Computed values

r2SCAN with HSE06 band edges run on orthorhombic N2 S3 Y4 (space group Pnnm, orthorhombic), interstitial H (Hᵢ), under the most favorable growth conditions for the defect finished: formation energy with Fermi level in mid gap = 0.02 eV
r2SCAN run on Ca3Ir4In7 (space group C2/m) finished: reflectance (450 nm) = 58 %, reflectance (550 nm) = 57 %, reflectance (633 nm) = 59 %, reflectance (650 nm) = 60 %
r2SCAN run on orthorhombic PdSi finished: electron phonon coupling lambda = 0.36, three lowest branches share of lambda = 30 %, superconducting temperature = 0.14 K, superconducting temperature anisotropic = 0.24 K, superconducting temperature by McMillan's formula = 0.16 K, superconducting temperature by Allen and Dynes formula = 0.16 K; vs measured: superconducting temperature 0.93 K (B31)
r2SCAN+rVV10 run on monoclinic Eu1 K2 Se5 Si1 (space group P2₁/c, monoclinic) finished: field gradient Vzz (Eu) = -7.78 ×10²¹ V/m², field gradient's asymmetry (Eu) = 0.49, quadrupole coupling size (Eu) = 170 MHz, highest NQR line (Eu) = 48.9 MHz, field gradient Vzz (Si) = 1.42 ×10²¹ V/m², field gradient's asymmetry (Si) = 0.72